DFT results

BPd₂ (space group Pnnm) was studied in HSEsol, where its lowest optical phonon at the zone centre (negative if imaginary) equals 106.5 cm⁻¹. calcium bismuthide (space group P3̄m1) was studied in r²SCAN (remark: doubtful: it relaxed to a cell whose proportions differ from the given one's by over 8%), where its lowest optical phonon at the zone centre (negative if imaginary) equals 58.53 cm⁻¹. Within WC, AlBGa₂P₄ (space group P3m1) is found to have a lowest optical phonon at the zone centre (negative if imaginary) of 64.85 cm⁻¹. dicopper oxide (space group Pn3̄m) ([111] axis strained uniaxially by +2.25%) was studied in PBEsol, where its lowest optical phonon at the zone centre (negative if imaginary) equals 66.35 cm⁻¹.